Simulation summary

[AM05] Ti3Ru (Fm-3m, #225): volume of the conventional unit cell (Z = 4) = 239.2 Å³
[PBEsol] YCuZn (Cmcm, #63): unit cell volume (12 atoms) = 214.9 Å³
[PBEsol] B2 AgZn: cell volume V = 30.25 Å³, number of atoms in the cell = 2
[PET-OMat-S (machine-learned potential)] Cu2CoIrS4 (Pm): unit cell volume (Z = 1) = 139.4 Å³
[r2SCAN] Ti2Cu3 (P4/nmm, #129): cell volume V = 135.4 Å³, number of atoms in the cell = 10, volume per atom = 13.54 Å³
[r2SCAN] LiBaP (P-6m2, #187): unit cell volume = 76.28 Å³, number of atoms in the cell = 3
[PBEsol] TaNbP2 (P-6, #174): unit cell volume = 211.6 Å³, number of formula units Z = 3, volume per atom = 17.63 Å³
[r2SCAN+rVV10] BaSrPdAl (R3m): volume of the conventional unit cell (hexagonal axes, Z = 3) = 431.6 Å³
[HSE06] PbSb2Te4 (R-3m, #166): volume of the conventional unit cell (hexagonal axes, 21 atoms) = 709.0 Å³
[r2SCAN+U] K2NaCrO4 (I-4, #82): unit cell volume = 261.3 Å³, number of atoms in the cell = 16, volume per atom = 16.33 Å³
[SevenNet-l3i5 (machine-learned potential)] AgCuTl2S4 (I-42m, #121): conventional cell volume (16 atoms) = 394.8 Å³
[PBE0] Al5P2AsBi2 (C2, #5): unit cell volume (Z = 2) = 497.8 Å³
[r2SCAN] Ag8ZnGa2 (C2/m, #12): unit cell volume (22 atoms) = 368.1 Å³
[PET-OMAD-S (machine-learned potential)] Li2ZnCdAs2 (P-4m2, #115): conventional cell volume = 111.1 Å³, number of formula units Z = 1
[PET-OMat-S (machine-learned potential)] PrRu2Si2 (I4/mmm, #139): unit cell volume (Z = 2) = 176.2 Å³, volume per atom = 17.62 Å³
[AM05] TiTaNbC3 (P4mm, #99): volume of the unit cell (12 atoms) = 128.2 Å³, volume per atom = 10.69 Å³
[PBEsol] Ca2OTe (P4/nmm, #129): unit-cell volume = 177.9 Å³, number of formula units Z = 2, volume per atom = 22.24 Å³
[rVV10] Mo2Ge (I4/mmm, #139): unit-cell volume = 94.70 Å³, number of formula units Z = 2
[rigid-ion Morse (force field)] Zr2TiSiO8 (I-4, #82): volume of the unit cell (24 atoms) = 251.4 Å³
[r2SCAN] Fe4Se3S3 (R32) (remark: doubtful): unit cell volume (hexagonal axes, 30 atoms) = 509.3 Å³
[SevenNet-0 (machine-learned potential)] WC-type molybdenum mononitride (P-6m2, #187): unit-cell volume (Z = 1) = 20.52 Å³
[r2SCAN] FeIBr2 (C2/c, #15): unit cell volume = 455.7 Å³, number of formula units Z = 4
[MACE-MPA-0 (machine-learned potential)] Rb8Na4Bi3As (Imm2): cell volume (32 atoms) = 1405 Å³
[r2SCAN+rVV10] elpasolite CLLC: volume of the unit cell = 1197 Å³, number of atoms in the cell = 40